Calculated properties

## ScGaAl₂O₆ [C2/c], evaluated at temperature T = 600 K
DFT-r2SCAN results
median mean free path of heat carriers: 25 nm
median v_g (heat carriers): 4.4 km s⁻¹
median lifetime of heat-carrying phonons: 4.9 ps

## Ba2FeScO6 [Fm-3m], at 300 K
r2SCAN+U results
median mean free path of heat carriers: 59 nm
median v_g (heat carriers): 3.4 km s⁻¹
median lifetime of heat-carrying phonons: 14 ps

## O3-NaScO₂, evaluated at temperature T = 600 K
DFT-r2SCAN results
median mean free path of heat carriers: 6.1 nm
median v_g (heat carriers): 4.3 km s⁻¹
median lifetime of heat-carrying phonons: 1.4 ps

## Ba₃CoScO₆ [R3̄c], evaluated at temperature T = 300 K
r2SCAN+U results
median mean free path of heat carriers: 27 nm
median v_g (heat carriers): 2.9 km s⁻¹
median lifetime of heat-carrying phonons: 11 ps

## Ba₂Zn₇F₁₈ [P1̄], evaluated at temperature T = 300 K
DFT-r2SCAN results
median mean free path of heat carriers: 18 nm
median v_g (heat carriers): 2.3 km s⁻¹
median lifetime of heat-carrying phonons: 6.1 ps

## Ga₄Cr₂O₉ [P3̄c1], evaluated at temperature T = 600 K
r2SCAN+U results
median mean free path of heat carriers: 36 nm
median v_g (heat carriers): 4.1 km s⁻¹
median lifetime of heat-carrying phonons: 8.2 ps

## La₃CuO₆ [P2/m], evaluated at temperature T = 300 K
DFT-r2SCAN results
median mean free path of heat carriers: 33 nm
median v_g (heat carriers): 2.9 km s⁻¹
median lifetime of heat-carrying phonons: 10 ps

## BaMg₂BiSb [P3m1], evaluated at temperature T = 600 K
r2SCAN+rVV10 results
median mean free path of heat carriers: 22 nm
median v_g (heat carriers): 1.7 km s⁻¹
median lifetime of heat-carrying phonons: 13 ps